First-principles data

When PbHfO$_2$S (P4/mmm, No. 123) (at a pressure of 5 GPa) is calculated with GGA-PBE, the volume per atom is 17.1 Å³ per atom. We ran GGA-PBE on B2 TiRu (Pm-3m) and found that its average DOS within approximately ±0.2 eV of the Fermi level is 0.269 states/eV per atom, its avg. Fermi velocity v$_F$ is 6.634 10⁵ m/s, its ħω_p (directional average) is 4.947 eV and its mean ρ$_0$ × λ over crystal directions is 14.63 10⁻¹⁶ Ω m². When AcBr2Cl (Cmcm) is calculated with r2SCAN+rVV10, the density ρ is 5.57 g/cm^3, the E$_{hull}$ (compound itself excluded from the hull) is 49 meV per atom and the cohesive energy is 4.56 eV/atom. We ran r2SCAN with independent particles and HSE06's gap, at 589 nm on YAlO$_3$ (R$\bar{3}$c, No. 167) (gap: HSE06, wavelength: 589, thickness: 500) and found that its refractive index n at 589 nm (below the direct band gap) is 1.95 and its double refraction at 589 nm (if that is longer than the direct-gap wavelength) is 0.046.